First-principles data

Crystal; Symmetry; Functional; Result; measured
Br₅Cs₂Pd; P4/mmm; HSE06; calculated minimum direct energy gap 1.20 eV; -
BaO₆SnTi₂; I4mm; r2SCAN; calculated minimum direct energy gap 2.41 eV; -
AuBr₂Cl₂I; P1̄; HSE06; calculated minimum direct energy gap 1.46 eV; -
BrOY; I4/mmm; HSE06; calculated minimum direct energy gap 5.87 eV; -
Br₆CuLiSn; R3; HSEsol; "calculated minimum direct energy gap 1.80 eV; density ρ 4.66 g/cm³; energy relative to competing phases 65 meV/atom"; -
LuInS2; R-3m; HSE06; calculated minimum direct energy gap 2.57 eV; -
Li₂N₂Si; I4̄2d; r2SCAN; calculated minimum direct energy gap 4.63 eV; -
Ag2HgSnS4; Pc; HSE06; calculated minimum direct energy gap 1.18 eV; Ag2HgSnS4 (wurtzite-stannite, Pmn21): band gap = 1.32 eV